DFT results

With PBE, we obtain for Hf2N in P42/mnm a unit cell volume (6 atoms) of 92.91 Å³ and a volume per atom of 15.49 Å³.

With PET-MAD-S 1.6 (machine-learned potential), we obtain for monoclinic Sn2Ge3S2Te3 in Cm a volume of the unit cell of 545.8 Å³ and a number of formula units Z of 2.

With r2SCAN, we obtain for tetragonal La5Ni2Sn in I4/mcm a unit cell volume (Z = 4) of 909.8 Å³.

Calculations on orthorhombic TlTaS3 in Pnma with PBE+D3 yield a volume of the unit cell (Z = 4) of 452.8 Å³.

Calculations on eitelite Na2Mg(CO3)2 with r2SCAN yield a unit cell volume (hexagonal axes) of 341.9 Å³ and a number of atoms in the cell of 33.

With HSE06, we obtain for trigonal BaMgCu2P2 in P-3m1 a unit cell volume (6 atoms) of 113.0 Å³.

With PET-OMat-S (machine-learned potential), we obtain for rhombohedral Cu4Al3 in R-3m a volume of the conventional unit cell (hexagonal axes, Z = 3) of 285.5 Å³.

Calculations on Al2NAs in P-4m2 with revPBE+D3(BJ) yield a unit cell volume of 60.68 Å³ and a number of atoms in the cell of 4.

Calculations on awaruite (Ni3Fe) with PBE yield a volume of the conventional unit cell of 44.41 Å³ and a number of atoms in the cell of 4.

Calculations on orthorhombic CuGeAsTe in Pca21 with r²SCAN+rVV10 yield a cell volume V (Z = 4) of 383.2 Å³ and a volume per atom of 23.95 Å³.

Calculations on C14 Laves phase NbFe2 with r2SCAN yield a cell volume (12 atoms) of 164.3 Å³.

Calculations on AuCu3-type ScIn3 in Pm-3m with PBEsol yield a unit-cell volume (Z = 1) of 88.33 Å³.

With r2SCAN, we obtain for monoclinic Ti3NbSi8 in Cm a unit cell volume (24 atoms) of 344.2 Å³ and a volume per atom of 14.34 Å³.

With r2SCAN, we obtain for tetragonal Ca3SiO5 (C3S) in P4/ncc a unit cell volume (36 atoms) of 475.6 Å³.

With r2SCAN, we obtain for hexagonal ScInS2 in P63/mmc a unit-cell volume of 180.2 Å³ and a number of atoms in the cell of 8.

With r2SCAN, we obtain for Ba3F8 in Cm a unit cell volume (Z = 2) of 388.1 Å³ and a volume per atom of 17.64 Å³.

Calculations on TaPt8 in I4/mmm with PET-OMat-S (machine-learned potential) yield a volume of the unit cell of 282.9 Å³ and a number of formula units Z of 2.

Calculations on Li3Mo4O8 in C2 with r²SCAN+U yield a cell volume V of 332.1 Å³ and a number of atoms in the cell of 30.

With r²SCAN+rVV10, we obtain for NiCu4 in I4/m a unit-cell volume (Z = 2) of 110.5 Å³.

Calculations on Fe2Ru2Ni in I4mm with PET-OMat-S (machine-learned potential) yield a unit cell volume of 125.0 Å³, a number of atoms in the cell of 10 and a volume per atom of 12.50 Å³.

Calculations on tetragonal SiGe3 in P-4m2 with Tersoff (force field) yield a unit cell volume of 87.74 Å³, a number of formula units Z of 1 and a volume per atom of 21.94 Å³.

Calculations on antifluorite dipotassium selenide with r²SCAN+D3(BJ) yield a unit cell volume of 441.9 Å³ and a number of formula units Z of 4.

With r²SCAN+rVV10, we obtain for rhombohedral KNa2TlBr4 in R-3m a unit cell volume (hexagonal axes, 24 atoms) of 726.7 Å³.

With PBE, we obtain for orthorhombic GdNi in Cmcm a cell volume of 165.5 Å³, a number of atoms in the cell of 8 and a volume per atom of 20.69 Å³.

Calculations on monoclinic Mg2BN2Br in C2/c with r2SCAN yield a unit cell volume of 370.6 Å³ and a number of formula units Z of 4.

With r2SCAN, we obtain for tetragonal AlB4N5 in I-4m2 a unit cell volume (Z = 2) of 134.2 Å³.

With r2SCAN, we obtain for monoclinic GaSiP in Cm a unit cell volume of 242.5 Å³ and a number of atoms in the cell of 12.

Calculations on Cr3Si-type Mo3Pt with EAM (force field) yield a unit cell volume (Z = 2) of 128.3 Å³.

With HISS, we obtain for orthorhombic TaVNi6 in Cmmm a conventional cell volume of 179.3 Å³, a number of formula units Z of 2 and a volume per atom of 11.21 Å³.

Calculations on orthorhombic VNiPt2 in Pmmn with r2SCAN yield a cell volume V (Z = 2) of 107.1 Å³.

Calculations on monoclinic Mg2SbN3 in C2/c with HSE06 yield a unit-cell volume of 301.9 Å³, a number of formula units Z of 4 and a volume per atom of 12.58 Å³.

Calculations on monoclinic TiPt3SSe7 in Pm with PBE+D3(BJ) (remark: doubtful: it relaxed to a cell whose proportions differ from the given one's by over 8%) yield a volume of the unit cell (12 atoms) of 240.6 Å³ and a volume per atom of 20.05 Å³.